crystal  space group  case  theory  remark  density of states within about 0.4 eV of the Fermi level [states/eV per atom]
rhombohedral Bi  R-3m  Sn substituting for Bi, 1 in 32  HSEsol  doubtful  0.194